DFT (r2SCAN) gives half-Heusler MgPdSb a least plasma energy over polarisations of 6.27 eV, a share of sunlight that a flat surface absorbs of 36 % and a transmittance of daylight through a film 200 nm thick of 12 %.